Computed values

According to r²SCAN, La3Pd2Pt7 [R-3m] has a modulus of rigidity of 52.9 GPa, a Young's modulus E of 143 GPa, a Poisson ratio of 0.35, a mass per unit volume of 14.3 g cm⁻³, a hydrostatic bulk modulus of 160 GPa and an elastic anisotropy index Aᵁ of 0.41.

At the r²SCAN level, RhCu2Al3 [P-3m1, no. 164] shows a modulus of rigidity of 72.9 GPa, a Young's modulus E of 190 GPa, a Poisson ratio of 0.30, a mass per unit volume of 6.60 g cm⁻³, a hydrostatic bulk modulus of 161 GPa and an elastic anisotropy index Aᵁ of 1.5.

At the r²SCAN level, Bi3ScCr2O12 [C2/c, no. 15] shows a modulus of rigidity of 34.5 GPa, a Young's modulus E of 89.1 GPa, a Poisson ratio of 0.29, a mass per unit volume of 6.49 g cm⁻³, a hydrostatic bulk modulus of 66.4 GPa and an elastic anisotropy index Aᵁ of 0.54.

At the r2SCAN+rVV10 level, InBr [Cmcm, no. 63] shows a modulus of rigidity of 10 GPa and a Young's modulus E of 25 GPa.

According to r²SCAN, Zr3NiIrPdAl3 [P-6, no. 174] has a modulus of rigidity of 68.5 GPa, a Young's modulus E of 179 GPa, a Poisson ratio of 0.31, a mass per unit volume of 7.74 g cm⁻³, a hydrostatic bulk modulus of 155 GPa and an elastic anisotropy index Aᵁ of 0.90.

At the r²SCAN level, Zr4C3As [P63/mmc, no. 194] shows a modulus of rigidity of 135 GPa, a Young's modulus E of 329 GPa, a Poisson ratio of 0.22, a mass per unit volume of 6.70 g cm⁻³, a hydrostatic bulk modulus of 196 GPa and an elastic anisotropy index Aᵁ of 0.07.

According to r²SCAN, ZrTi3Mn8 [P3m1] has a modulus of rigidity of 88 GPa and a Young's modulus E of 196 GPa.

At the r2SCAN+rVV10 level, MgSeO4 [Cmcm, no. 63] shows a modulus of rigidity of 49 GPa and a Young's modulus E of 120 GPa.

At the r²SCAN level, SrNi4As2 [R-3m, no. 166] shows a modulus of rigidity of 33 GPa and a Young's modulus E of 90 GPa.

According to r²SCAN, MgMn5Se6 [C2/m] has a modulus of rigidity of 41.6 GPa, a Young's modulus E of 104 GPa, a Poisson ratio of 0.26, a mass per unit volume of 5.33 g cm⁻³, a hydrostatic bulk modulus of 71.3 GPa and an elastic anisotropy index Aᵁ of 0.01.

At the r²SCAN level, ZrCoSn [P-62m] shows a modulus of rigidity of 78 GPa and a Young's modulus E of 197 GPa.

At the r²SCAN level, Ti2AlN MAX phase shows a modulus of rigidity of 130 GPa and a Young's modulus E of 311 GPa. As measured, it has a shear modulus of 120 GPa (211 MAX phase) and a Young's modulus of 277 GPa (211 MAX phase).